Simulation summary

crystal  symmetry  method  remark  result
Cd2GaAsS2  Cmc21  r2SCAN+rVV10  -  cell volume 577.2 Å³; number of formula units Z 4
TiMoCo₆ intermetallic  I4/mmm  SevenNet-0 (machine-learned potential)  -  volume of the conventional unit cell 186.6 Å³; number of formula units Z 2; volume per atom 11.66 Å³
CuSCN  Pbca  DFT (r2SCAN)  -  unit-cell volume (32 atoms) 515.8 Å³; volume per atom 16.12 Å³
silver copper chloride AgCu₅Cl₆  P3m1  DFT (LDA)  -  volume of the unit cell 222.6 Å³; number of formula units Z 1
CaIn intermetallic  Pm3̄m  SCAN  -  volume of the conventional unit cell 55.90 Å³; number of formula units Z 1
lead uranium oxide Pb₂U₃O₁₁  Cm  DFT (r2SCAN)  -  unit cell volume (32 atoms) 518.1 Å³
barium ytterbium niobium oxide Ba₂YbNbO₆  Fm3̄m  DFT (r2SCAN)  -  unit cell volume (Z = 4) 592.8 Å³; volume per atom 14.82 Å³
Ca₂La₂Ag₂SeS₅  Cm  SevenNet-0 (machine-learned potential)  -  cell volume 591.0 Å³; number of formula units Z 2
scandium iron cobalt carbide ScFeCo₂C  P4/mmm  hybrid DFT (HSE06)  doubtful  unit cell volume 61.71 Å³; number of formula units Z 1; volume per atom 12.34 Å³
Ni₅Zn₇ intermetallic  Pmmm  DFT (r2SCAN)  -  cell volume 142.9 Å³; number of formula units Z 1; volume per atom 11.91 Å³
hafnium palladium germanide HfPdGe  Pnma  DFT (r2SCAN)  -  volume of the unit cell 201.1 Å³; number of formula units Z 4
Zr₆Co₅Ru intermetallic  Cmmm  DFT (r2SCAN)  -  conventional cell volume 400.3 Å³; number of formula units Z 2
TaCo₃ intermetallic  I4/mmm  MACE-MPA-0 (machine-learned potential)  -  unit-cell volume 98.63 Å³; number of formula units Z 2
strontium lanthanum niobium oxide Sr₂LaNbO₆  C2/m  AM05  -  volume of the conventional unit cell (20 atoms) 300.8 Å³; volume per atom 15.04 Å³
Cd3SnSe2Te2  P4mm  PET-OMat-S (machine-learned potential)  doubtful: it relaxed to a cell whose proportions differ from the given one's by over 8%  unit cell volume 227.4 Å³; number of atoms in the cell 8; volume per atom 28.43 Å³
SrZnNiO3  Pmmm  r2SCAN+U  -  unit-cell volume (12 atoms) 145.0 Å³; volume per atom 12.08 Å³